First-principles data

With hybrid DFT (HSE06), we obtain for electrons trapped by the film itself in glassy La₂Si₂O₇ (avg. over sites) (remark: this method failed its lab check; a learned potential made the glass) an acceptor level (0/−1) above Ev of 5.15 eV, an acceptor level (0/−1) below Ec of 0.68 eV, a double acceptor level (−1/−2) above Ev of 5.14 eV, a double acceptor level (−1/−2) below Ec of 0.69 eV, a transition level (0/−2) above Ev of 5.15 eV and a transition level (0/−2) below Ec of 0.69 eV.